DFT results

Crystal, Functional, Remark, Result
K(110) on top of TaN(10−11) (ε-TaN type), r2SCAN+rVV10, -, interface separation energy 1.02 J/m2; work of adhesion W_ad (at most 2γ_metal) 0.265 J/m2; θ_c 0 degrees; interfacial separation 2.15 Å
KCl(100) [Fm-3m]/HfPdSn(100) [F-43m], r2SCAN+rVV10, -, work of separation per unit area 0.642 J/m2; d_min (film–substrate) 2.77 Å; interface dipole potential step ΔV -2.51 eV
I-4 Cu2ZnGeTe4(001) on C2/m Ga2O3(100), r2SCAN+rVV10, -, work of separation per unit area 0.495 J/m2; d_min (film–substrate) 1.97 Å; interface dipole potential step ΔV 0.482 eV
RbTmO2(0001) [R-3m]/BaSnO3(110) [Pm-3m], r2SCAN+rVV10, -, work of separation per unit area 0.541 J/m2; d_min (film–substrate) 2.81 Å; interface dipole potential step ΔV -3.04 eV
BL PtTe2, r2SCAN+rVV10, this method failed a lab check: work of separation, separation energy per unit area 0.385 J/m2
MgAu(100) [Pm-3m]/HfZrO4(001) [P-1] [baddeleyite (001)], r2SCAN+rVV10, this method failed a lab check: work of separation, work of separation per unit area 1.34 J/m2
Fm-3m ErSb(100) on P4mm BaTiO3(100), r2SCAN+rVV10, this method failed a lab check: work of separation, work of separation per unit area 1.10 J/m2
In(001) [I4/mmm]/Fe3Al2Si4(021) [Cmcm], r2SCAN+rVV10, -, work of separation per unit area 1.76 J/m2; d_min (film–substrate) 2.64 Å; work function of In minus that of Fe3Al2Si4 -0.385 eV
Bi4Ge3O12(100) [I-43d]/PbTe(100) [Fm-3m], r2SCAN+rVV10, -, work of separation per unit area 0.699 J/m2; d_min (film–substrate) 2.34 Å; interface dipole potential step ΔV 1.29 eV
ThGe(100) [Fm-3m]/CaMg2Bi2(0001) [P-3m1], r2SCAN+rVV10, this method failed a lab check: work of separation, work of separation per unit area 1.22 J/m2
Pd(001) on top of rutile-type IrO2(101), r2SCAN+rVV10, -, interface separation energy 2.52 J/m2; work of adhesion W_ad (at most 2γ_metal) 2.52 J/m2; θ_c 78 degrees; interfacial separation 1.69 Å
F-43m ZnS(110) on Fm-3m Mg2Sn(110), r2SCAN+rVV10, -, work of separation per unit area 0.58 J/m2; d_min (film–substrate) 2.42 Å; interface dipole potential step ΔV 1.17 eV